DFT results

According to r²SCAN, Ga₂AlBN₂P₂ in Pm has a cell volume V of 108.0 Å³ and a number of formula units Z of 1.
At the MACE-MPA-0 (machine-learned potential) level, In6GaBi in P4/mmm shows a conventional cell volume (Z = 1) of 216.6 Å³.
At the PET-MAD-S 1.6 (machine-learned potential) level, MoC in F4̄3m shows a cell volume of 102.6 Å³, a number of formula units Z of 4 and a volume per atom of 12.82 Å³.
According to r²SCAN+U, CoTcF₆ in R3̄ has a unit cell volume (hexagonal axes) of 313.9 Å³, a number of atoms in the cell of 24 and a volume per atom of 13.08 Å³.
According to DFT-LDA, RuSi₂ in Fm3̄m has a cell volume (Z = 4) of 175.6 Å³ and a volume per atom of 14.64 Å³.
At the GGA-PBEsol level, CoPSe in Pbca shows a conventional cell volume (Z = 8) of 341.8 Å³.
According to GGA-PBEsol, defect chalcopyrite CdGa₂Se₄ has a unit cell volume of 353.8 Å³, a number of atoms in the cell of 14 and a volume per atom of 25.27 Å³.
At the r²SCAN level, TiWIr₆ in P4/mmm shows a cell volume V (Z = 1) of 115.0 Å³.
According to r²SCAN, PaZr in P4/mmm has a conventional cell volume (2 atoms) of 48.34 Å³.
At the r²SCAN+rVV10 level, WCrO₆ in Pm (remark: doubtful) shows a volume of the unit cell (8 atoms) of 94.07 Å³.
According to GGA-PBEsol, TlSnF₃ in Pm3̄m has a conventional cell volume (5 atoms) of 99.52 Å³ and a volume per atom of 19.90 Å³.
According to PBE+U, Cs₅Ni₂FeO₆ in I4̄2d has a volume of the conventional unit cell of 1265 Å³ and a number of formula units Z of 4.
According to r²SCAN, Pd₅PbAs in P4/mmm has a volume of the unit cell (7 atoms) of 117.8 Å³.
According to r²SCAN+SOC, ordered Mg₀.₂₅Cd₀.₇₅S₀.₅Se₀.₅ in R3m has a conventional cell volume (hexagonal axes, 24 atoms) of 503.8 Å³.
According to SevenNet-0 (machine-learned potential), In₅BN₅Sb in Cm (remark: doubtful: the cells may differ in a second way, such as a distortion that only some of them made, so their differences needn't come from the stated change) has a unit-cell volume of 404.8 Å³ and a number of formula units Z of 2.
At the SevenNet-l3i5 (machine-learned potential) level, Na₄AuBr₂Cl in P2/m shows a volume of the conventional unit cell of 212.8 Å³, a number of formula units Z of 1 and a volume per atom of 26.60 Å³.
At the GGA-PBEsol level, ordered Hf₀.₂₅Zr₀.₂₅Ti₀.₅O₂ in C222 shows a unit cell volume of 304.1 Å³ and a number of atoms in the cell of 24.
According to r²SCAN, Ba₈ZrNb₁₉O₃₆ in P4/mmm has a cell volume V of 860.2 Å³ and a number of atoms in the cell of 64.
At the GGA-PBE level, SnP3 in R-3m shows a unit cell volume (hexagonal axes) of 519.2 Å³ and a number of formula units Z of 6.
According to r²SCAN, ordered Hf₀.₂₅Zr₀.₇₅O₂ in Immm has a volume of the conventional unit cell (24 atoms) of 306.9 Å³.
At the GGA-PBEsol level, V₃Ga₃Al₂ in Pmmm shows a cell volume (8 atoms) of 111.8 Å³.
According to r²SCAN, PbSnSTe in C2/m has a conventional cell volume of 469.5 Å³ and a number of formula units Z of 4.
At the HSE06+D3 level, claudetite I (As₂O₃) shows a cell volume of 316.2 Å³ and a number of formula units Z of 4.
According to r²SCAN, CdSiN2 in I-42d has a unit cell volume (Z = 4) of 188.2 Å³.
According to r²SCAN, Fe₅Co₈Si₃ in Pm3̄m has a unit-cell volume (16 atoms) of 177.6 Å³.
At the GGA-PBEsol level, ordered Ge₀.₁₈₇₅Si₀.₈₁₂₅ in R3m shows a unit-cell volume (hexagonal axes) of 983.8 Å³, a number of atoms in the cell of 48 and a volume per atom of 20.50 Å³.
According to r²SCAN+rVV10, Sr4Bi2Sb in I-42d has a cell volume of 1015 Å³ and a number of formula units Z of 4.
At the r²SCAN+D3(BJ) level, Hf₃S₂Se₂Te₂ in P3m1 shows a volume of the conventional unit cell of 232.9 Å³ and a number of atoms in the cell of 9.
At the PBEsol+D3(BJ) level, SnSSe in Pbcm shows a unit cell volume of 327.0 Å³ and a number of formula units Z of 4.
According to r²SCANh, ordered K₀.₅Na₀.₅NO₃ in R3m has a unit-cell volume (hexagonal axes) of 409.8 Å³ and a number of atoms in the cell of 30.
At the r²SCAN+rVV10 level, C₁₄H₉Cl₂N₃O₃S in P1̄ shows a unit cell volume (64 atoms) of 714.2 Å³ and a volume per atom of 11.16 Å³.
According to r²SCAN+U, CdI2-type NiO₂ has a volume of the conventional unit cell of 30.81 Å³ and a number of atoms in the cell of 3.